Simulation summary

## UOsAl in Cmcm
DFT (r2SCAN) results
volume of the conventional unit cell: 421.7 Å³
number of formula units Z: 8

## AlAgPtCo in F-43m
EAM (force field) results
conventional cell volume: 230.4 Å³
number of atoms in the cell: 16

## PaCr4Zn3O12 in Im-3
r²SCAN+U results
unit-cell volume: 400.4 Å³
number of formula units Z: 2

## NaSrSbCl6 in P312
DFT (r2SCAN) results
unit cell volume: 265.0 Å³
number of formula units Z: 1

## Hg3Te2S in C2
PET-OMAD-S+D3(BJ) (machine-learned potential) results
unit-cell volume: 615.4 Å³
number of formula units Z: 4

## Ir12RhMn3 in P4/mmm
DFT (r2SCAN) results
volume of the conventional unit cell: 223.4 Å³
number of formula units Z: 1

## ordered Cd0.5Hg0.5Se in Fd-3m
DFT (PBEsol) results
unit cell volume (64 atoms): 1447 Å³
volume per atom: 22.61 Å³

## CrBaAsF in P4/nmm
DFT (r2SCAN) results
unit cell volume: 173.9 Å³
number of formula units Z: 2

## Sn2AuPdNi8 in P-1
DFT (r2SCAN) results
conventional cell volume: 154.7 Å³
number of formula units Z: 1

## Rb2CaWO2(PO4)2 in C2
DFT (r2SCAN) results
volume of the unit cell: 2029 Å³
number of atoms in the cell: 128

## AuCsBr6 in R-3
DFT (PBEsol) results
unit-cell volume (hexagonal axes): 755.1 Å³
number of formula units Z: 3

## CsCl-type CoTi
vdW-DF2 results
volume of the conventional unit cell (Z = 1): 28.04 Å³

## ordered CoZnSn0.5Si0.25Ge0.25 in Imm2
DFT (r2SCAN) results
volume of the unit cell: 368.9 Å³
number of atoms in the cell: 24

## Ti2NbTa3C6 in P3m1
hybrid DFT (HSE06) results
unit cell volume: 128.2 Å³
number of formula units Z: 1
volume per atom: 10.69 Å³

## PdK2Se2 in Immm
PET-OMat-S (machine-learned potential) results
unit cell volume (10 atoms): 279.8 Å³
volume per atom: 27.98 Å³

## CdBiO2Br in P21/m
r²SCAN+D3(BJ)-ATM results
unit-cell volume: 199.1 Å³
number of formula units Z: 2

## ZnMg3O4 in Cmmm
DFT (PBEsol) results
conventional cell volume: 151.0 Å³
number of formula units Z: 2

## Si4C12ClF15 in P3
r²SCAN+rVV10 results
unit-cell volume (64 atoms): 870.4 Å³

## AlIrGe in F-43m
DFT (r2SCAN) results
volume of the unit cell (Z = 4): 200.9 Å³

## Ca4H2F2Br3Cl in Fmm2
SevenNet-0+D3(BJ) (machine-learned potential) results
remark: doubtful: it relaxed to a cell whose proportions differ from the given one's by over 8%
conventional cell volume: 887.3 Å³
number of formula units Z: 4
volume per atom: 18.49 Å³

## famatinite-type Ga3InN4
DFT (LDA) results
unit-cell volume: 193.5 Å³
number of formula units Z: 2

## AuInO2 in R-3m
DFT (LDA) results
volume of the unit cell (hexagonal axes, 12 atoms): 172.1 Å³

## Mg14LiSbO16 in P4/mmm
PET-OMAD-S (machine-learned potential) results
cell volume: 314.9 Å³
number of formula units Z: 1

## MnSrF6 in R-3m
DFT (PBEsol) results
unit cell volume (hexagonal axes): 295.7 Å³
number of formula units Z: 3
volume per atom: 12.32 Å³